crystal	space group	functional	remark	magnetic moment per formula unit [μB]
LiGeI3	Cmc21	HSE06+D3	-	0.00
V-Mn-Co compound V3Mn2Co	P4/mmm	MS-B86bl	-	1.78
Zn2Sn2SbP3	C2	r²SCAN+rVV10	-	0.00
Ta3Co3C (tantalum cobalt carbide)	Fd-3m	PBEsol	-	1.16
Mn-Fe compound MnFe3	P2/m	PBEsol	another spin order may be lower	7.12
Fe-Ga compound Fe3Ga	Immm	SCAN	-	7.64
Fe-Co-Ni compound FeCoNi2	Fm-3m	r²SCAN+rVV10	another spin order may be lower	6.38
Sr2NiO4 (strontium nickel oxide)	Fd-3m	r2SCAN	-	4.00
Li-Mn-Ga compound LiMn2Ga	P4/mmm	r2SCAN	-	0.00
Sc-Fe-Mn-Ni compound Sc3Fe2Mn6Ni	R-3m	PBEsol	another spin order may be lower	4.84
CrFeNb2O8 (chromium iron niobium oxide)	Imm2	PBE+U	another spin order may be lower	2.00
EuIn2O4I	P4/mmm	LDA+U+SOC	another spin order may be lower	5.95
Eu7Er8TiTe16 (europium erbium titanium telluride)	R-3m	r²SCAN+rVV10	4f moments left out	8.88
BaScCoO6 (barium scandium cobalt oxide)	P312	PBEsol	another spin order may be lower	4.00
CaN7 (calcium nitride)	Fmmm	r2SCAN	the magnetic order is undecided	0.50
Ba18Sr35PbO54 (barium strontium lead oxide)	P1	r2SCAN	-	0.00
RuIrSiP	Pmn21	r2SCAN	-	0.00
Rh2OS2	P-3c1	r²SCAN+rVV10	-	0.00
Sc6As5Te	C2/m	r2SCAN	-	0.00
LaAlSi2S6	R3	r2SCAN	-	0.00
La3Sc2Ga3O12 (lanthanum scandium gallium oxide)	Ia-3d	PBEsol	-	0.00
Y2FeAl3	R-3m	r2SCAN	-	2.56
Fe2C (iron carbide)	P42/mnm	PBE	-	3.13
CoPdGe (cobalt palladium germanide)	P4/nmm	r2SCAN	other calculations of this phase find no net moment	0.84
Li3Ce3PuS8 (lithium cerium plutonium sulfide)	R-3m	r2SCAN	-	7.00
Tl2S (thallium sulfide)	P-3	HSE06+D3	-	0.00
MnFeCo3Ni3	P4mm	LDA	another spin order may be lower	11.44
Cs2CdGeI6	Amm2	r2SCAN	-	0.00
CuIn2GeO6	P-6m2	LDA	-	0.00
V-Ni-Pt compound V2Ni6Pt	C2/m	r2SCAN	-	0.00
K2UBr6	Fm-3m	HSE06	another spin order may be lower	2.00
MnSiO3	P21/c	HSE06+D3	D3 may have made this false; in its own antiferromagnetic order	0.00